With LDA, we obtain for RbKSe₅ (space group Cm, No. 8) a directionally averaged hole effective mass (harmonic mean) of 0.427 m_0.
Calculations on RbKCa₂P₂ (space group P4mm, No. 99) with PBEsol yield a directionally averaged hole effective mass (harmonic mean) of 0.918 m_0, a modulus of rigidity (Hill average) of 11.38 GPa, a modulus of elasticity (Hill average) of 29.72 GPa, an elastic stiffness coefficient c11 of 52.38 GPa and an elastic stiffness coefficient c12 of 4.88 GPa.
With r2SCAN, we obtain for Al3Cu3SeS5 (space group P31m) (on the lattice of Sc3Cu3SeS5) a directionally averaged hole effective mass (harmonic mean) of 1.165 m_0.
Calculations on AgCuAl₂Te₄ (space group I-42m, No. 121) with r2SCAN yield a directionally averaged hole effective mass (harmonic mean) of 0.289 m_0.
With r2SCAN, we obtain for AgAlGeS₄ (space group I-4, No. 82) (under uniaxial strain of -2% in the [001] direction) a directionally averaged hole effective mass (harmonic mean) of 1.248 m_0, a median photon energy of the optical transitions of 6.471 eV, a ΔE vs. the undeformed cell of 0.666 meV per atom and an axial stress under uniaxial loading (tensile positive) of -0.434 GPa.
Calculations on Zn₅HgSe₃Te₃ (space group P3m1, No. 156) (under an applied pressure of 0.5 GPa) with PBEsol yield a directionally averaged hole effective mass (harmonic mean) of 0.148 m_0 and a median photon energy of the optical transitions of 4.285 eV.
Calculations on CsRb₂NbSe₃Te (space group Cm, No. 8) with vdW-DF3-opt2 yield a directionally averaged hole effective mass (harmonic mean) of 2.783 m_0.
With PBEsol, we obtain for β-carborundum (biaxially strained by +2% in the (111) plane) a directionally averaged hole effective mass (harmonic mean) of 0.508 m_0, a ΔE vs. the undeformed cell of 14.27 meV per atom and a half-trace of the in-plane stress tensor (compression negative) of 10.91 GPa. Experiment gives unstrained SiC (3C, F-43m) a hole mass of 0.45 m_e.